MgNb2Si (magnesium niobium silicide) in C2/m; r²SCAN; unit cell volume: 2870 Å³; number of formula units Z: 40
antifluorite Na2Se in Fm-3m; SevenNet-l3i5 (machine-learned potential); unit cell volume (12 atoms): 320.8 Å³; volume per atom: 26.74 Å³